Task: estimate the r2SCAN+rVV10 result for K3CeTb2S6 [C2/m].
Answer: site moments without the 4f moments of Tb (Ce) 0.99 μB